First-principles data

FePt2Cu (space group P4/mmm); r2SCAN; heat of formation -0.3 eV/atom
Cu2ZnSnTe2Se2 (space group #5); HSE06; theoretical band-gap energy 0.6 eV
InZrBr5 (space group #15); r²SCAN+rVV10; heat of formation -1.3 eV/atom
Li3CeTh2Se6 (space group #12); HSE06; theoretical band-gap energy 0.0 eV
Ba2SrIr (space group #71); r²SCAN+rVV10; electronic density of states at the Fermi level N(E_F) 0.67 per eV per atom
LaBiCu2O2Se2 (space group P4mm), N on Se's site, site 1a at 0 0 0.48; DD-RSH-CAM; (0/1-) acceptor level above the valence band 0.57 eV; (0/1-) acceptor level below the conduction band 0.74 eV
BaBi2O5 (space group #63), electrons; r²SCAN + spin-orbit coupling (remark: The undoped crystal's own electrons and holes change the coefficient by 10 μV/K or more up to 10²⁰ per cm³ at 300 K, up to 10²⁰ at 600 K and up to 10²¹ at 900 K, and the second set's often at heavier doping and lower temperature too. Those values hang on the overlap, and on giving electrons and holes the same relaxation time. r2SCAN can close a real gap. HSE06 gives these bands no gap); maximum power factor divided by relaxation time at 300 K 6.0 ×10¹⁰ W/(m K² s); maximum power factor divided by relaxation time at 600 K 10 ×10¹⁰ W/(m K² s); maximum power factor divided by relaxation time at 900 K 12 ×10¹⁰ W/(m K² s)
Ag2ZnF8 (space group #124); r2SCAN; hole effective mass in the ab plane 2.9 m0; m_h* (∥ c) 2.8 m0
stannite Cu2CdSnS4 (space group I-42m), electrons; HSE06 + spin-orbit coupling; Seebeck coefficient S at T = 900 K and doping concentration 1e+18 cm⁻³ -408 μV K⁻¹; Seebeck coefficient S at T = 900 K and doping concentration 1e+19 cm⁻³ -221 μV K⁻¹; Seebeck coefficient S at T = 900 K and doping concentration 1e+20 cm⁻³ -86 μV K⁻¹
ZrPtGe (space group #62), (001)-plane biaxial strain: +1%; TASK; theoretical band-gap energy 0.0 eV
Tutton's salt K2Fe(SO4)2·6H2O, (10-2) slab, terminated by half a plane of H over half a plane of H and H; r²SCAN+U; H surface-atom displacement along the outward normal, referenced to the slab center -1.00 Å
Sr2SmCu2GaO7 (space group #46); r²SCAN+U; strontium electric field gradient (V_zz) -3.25 ×10²¹ V/m²; η of the EFG at Sr 0.68; size of the Sr NMR quadrupolar coupling C_Q 24.0 MHz; highest Sr NQR frequency 3.84 MHz; copper electric field gradient (V_zz) -10.6 ×10²¹ V/m²; η of the EFG at Cu 0.04